DFT results

- GaSiS3 in P-31m, No. 162: r²SCAN+rVV10 κ_lat along the highest-conductivity axis (T = 300 K, r2SCAN+rVV10) 4.4 W/m·K